Computed values

ThNb2Si2C (space group No. 123) | DFT-r2SCAN | net magnetization 0.0 μB/atom
Zr6CoAs2 (space group No. 189) | DFT-r2SCAN | r2SCAN plasma frequency 3.25 eV | 300 K resistivity of 8-nm-wide square nanowires calculated with the r²SCAN functional 35.9 μΩ-cm | Ziman resistivity ρe-ph at T = 77 K (r²SCAN) 10.00 μΩ-cm | temperature coefficient of the phonon-limited resistivity at 300 K in r2SCAN 0.359 % per K | Drude mean free time of electrons at 300 K from the r2SCAN functional 7.5 fs | maximum-to-minimum directional resistivity ratio from the r²SCAN functional 3.83